Calculated properties

With r2SCAN, we obtain for Au7In2SnSb2 [C2/m] an antimony 5p density of states at the Fermi energy per eV per antimony atom of 0.41.
With r²SCAN+rVV10, we obtain for Cs3Ag2I7 [I4/mmm] a silver 4d density of states at the Fermi energy per eV per silver atom of 0.23 and an iodine 5p density of states at the Fermi energy per eV per iodine atom of 0.31.
Calculations on Y2NiGaGe5 [Amm2] with r2SCAN yield an yttrium 4d density of states at the Fermi energy per eV per yttrium atom of 0.52, a nickel 3d density of states at the Fermi energy per eV per nickel atom of 0.40, a gallium 4s density of states at the Fermi energy per eV per gallium atom of 0.028, a gallium 4p density of states at the Fermi energy per eV per gallium atom of 0.22, a germanium 4s density of states at the Fermi energy per eV per germanium atom of 0.016 and a germanium 4p density of states at the Fermi energy per eV per germanium atom of 0.28.
With r2SCAN, we obtain for PtZnIn [F-43m] a platinum 5d density of states at the Fermi energy per eV per platinum atom of 0.23, a zinc 3d density of states at the Fermi energy per eV per zinc atom of 0.009, an indium 5s density of states at the Fermi energy per eV per indium atom of 0.10 and an indium 5p density of states at the Fermi energy per eV per indium atom of 0.56.
With r2SCAN, we obtain for HfZn3 [R-3m] a hafnium 5d density of states at the Fermi energy per eV per hafnium atom of 1.01 and a zinc 3d density of states at the Fermi energy per eV per zinc atom of 0.014.
Calculations on Y3ZnGa3Ge2 [P-62m] with r2SCAN yield an yttrium 4d density of states at the Fermi energy per eV per yttrium atom of 0.55, a zinc 3d density of states at the Fermi energy per eV per zinc atom of 0.017, a gallium 4s density of states at the Fermi energy per eV per gallium atom of 0.035, a gallium 4p density of states at the Fermi energy per eV per gallium atom of 0.17, a germanium 4s density of states at the Fermi energy per eV per germanium atom of 0.009 and a germanium 4p density of states at the Fermi energy per eV per germanium atom of 0.18.
Calculations on La7Pd3 [P6_3mc] with r2SCAN yield a lanthanum 5d density of states at the Fermi energy per eV per lanthanum atom of 1.15, a lanthanum 4f density of states at the Fermi energy per eV per lanthanum atom of 0.11 and a palladium 4d density of states at the Fermi energy per eV per palladium atom of 0.12.
Calculations on Y2AuGa7 [P4mm] with r2SCAN yield an yttrium 4d density of states at the Fermi energy per eV per yttrium atom of 0.29, a gold 5d density of states at the Fermi energy per eV per gold atom of 0.052, a gallium 4s density of states at the Fermi energy per eV per gallium atom of 0.056 and a gallium 4p density of states at the Fermi energy per eV per gallium atom of 0.12.
Calculations on Fe14CoNi [Cmmm] with r2SCAN yield an iron 3d density of states at the Fermi energy per eV per iron atom of 0.49, a cobalt 3d density of states at the Fermi energy per eV per cobalt atom of 0.15 and a nickel 3d density of states at the Fermi energy per eV per nickel atom of 0.15.
With r²SCAN+rVV10, we obtain for VTe2 [R3m] a vanadium 3d density of states at the Fermi energy per eV per vanadium atom of 0.18, a tellurium 5s density of states at the Fermi energy per eV per tellurium atom of 0.001 and a tellurium 5p density of states at the Fermi energy per eV per tellurium atom of 0.063.
With r2SCAN, we obtain for CaYZnAl [P4mm] a calcium 3d density of states at the Fermi energy per eV per calcium atom of 0.35, an yttrium 4d density of states at the Fermi energy per eV per yttrium atom of 0.79, a zinc 3d density of states at the Fermi energy per eV per zinc atom of 0.009 and an aluminum 3p density of states at the Fermi energy per eV per aluminum atom of 0.35.